Calculations on CaSnTe2 [R-3m] (on the lattice of SrSnTe2) with DD-r2SCANH yield a calculated minimum direct band gap of 1.742 eV.
Calculations on Ca5B3O9F [Cm] (+1.5% uniaxial strain along [010]) with HSE06 yield a calculated minimum direct band gap of 6.036 eV.
With HSE03, we obtain for Sr3WO6 [Fm-3m] (at 3 GPa) a calculated minimum direct band gap of 4.028 eV.
With HISS, we obtain for ordered In0.5Al0.5Te [Cm] a calculated minimum direct band gap of 0.892 eV.
With LDA, we obtain for Zr3GeO8 [I-42m] (+1% biaxial strain in the (110) plane) a calculated minimum direct band gap of 4.142 eV.
Calculations on an atomically thin sheet of Ta2W2S7Se [Cm] (1 layer) with LDA (remark: doubtful: the gap is so narrow that the bands may be crossed or inverted) yield a calculated minimum direct band gap of 0.240 eV.
Calculations on CdPbHg4Se2Te4 [C2] with DD-RSH-CAM yield a calculated minimum direct band gap of 1.976 eV.
Calculations on TiPt2O6 [P-31m] with B3LYP yield a calculated minimum direct band gap of 2.636 eV.
Calculations on an atomically thin sheet of InGeS3 [C2/m] (2 layers) with r2SCAN+D3(BJ) yield a calculated minimum direct band gap of 1.331 eV.
With HSE06, we obtain for BaPbSnO4 [Cmcm] a calculated minimum direct band gap of 4.067 eV.
Calculations on K3H2F [Immm] (at 1.5 GPa) with LDA yield a calculated minimum direct band gap of 3.712 eV.
With DD-PBE0, we obtain for NaCdCl3 [R-3] a calculated minimum direct band gap of 6.687 eV.
With HSE06@PBE, we obtain for Cs3AuGe4 [Pmmn] (-1.2% biaxial strain in the (001) plane) a calculated minimum direct band gap of 1.423 eV.
With HSE06, we obtain for AlBN2 [R3m] (at 20 GPa) a calculated minimum direct band gap of 5.166 eV.
With r2SCAN50, we obtain for K2CdGe [Cmcm] (at 1 GPa) a calculated minimum direct band gap of 2.405 eV.
Calculations on LaAuSnS3 [Cmcm] with r²SCAN yield a calculated minimum direct band gap of 1.258 eV.